Al(110)/monolayer MoS$_2$ contact | r2SCAN+rVV10 with HSE06 band edges (remark: this method failed a lab check: a barrier's change between two contacts, against spectra) | electron barrier 0.322 eV | hole barrier 1.76 eV
AgO$_6$SbSr$_2$ (P2$_1$/c, No. 14) | r2SCAN meta-GGA | mean on site force constant (Ag) 375 N/m | mean on site force constant (Sr) 118 N/m | mean on site force constant (Sb) 531 N/m | mean on site force constant (O) 190 N/m
ordered Ta$_{0.5}$Nb$_{0.5}$Pt (Cmmm, No. 65) | PBEsol with spin–orbit coupling | resistivity at 300 K (a) 11 μΩ cm | resistivity at 300 K (b) 11 μΩ cm | resistivity at 300 K (c) 10 μΩ cm
NpSbSe4 (C2/m), 237Np Mössbauer spectrum | r2SCAN+rVV10 | isomer shift against NpAl2 (Np) -4 mm/s
AgCuF$_6$Sc (C2/c, No. 15) | r2SCAN meta-GGA | elastic constant (C46) -3.6 GPa
CaNiSb$_2$ (P4/nmm, No. 129), (100) face, t$_{film}$ = 4.3 Å | r2SCAN+rVV10 | work function 4.46 eV
HfMg$_2$Pt$_9$ (P4/mmm, No. 123) | r2SCAN meta-GGA | resistivity times mean free path along worst axis 15.3 ×10⁻¹⁶ Ω m²
N$_2$SrTi (P4/nmm, No. 129), S at the N position, Wyckoff 2c, x = 0.25, y = 0.25, z = 0.68, in the chemical potential limit that most favors the defect | r2SCAN with HSE06 band edges (remark: further charges may be stable) | formation energy with Fermi level at valence band top (charge 0) 2.23 eV
Pt2Zn2Si (P-3m1), on the lattice of Pt2Zn2Ge | BLYP (remark: doubtful: it relaxed to a cell whose proportions differ from the given one's by over 8%) | theoretical band gap 0.00 eV
CrPt$_4$ (P$\bar{1}$, No. 2), (100) plane strained biaxially by -3.6% | DFT (PBEsol) | density of states within about 0.4 eV of the Fermi level 1.152 states/eV per atom | largest spin moment on one atom 1.989 μB | energy relative to the unstrained cell 48.38 meV/atom | mean in-plane stress, positive in tension -15.21 GPa
CaO$_8$P$_2$Zr (Pnma, No. 62) | r2SCAN meta-GGA | formation energy -3.07 eV/atom
VMo3 (Fm-3m), (110) surface, 8.7 Å film | r2SCAN meta-GGA | mean distance to the nearest neighbour 2.616 Å | distance between the film's outermost nuclei 6.467 Å | shortest distance between two atoms 2.594 Å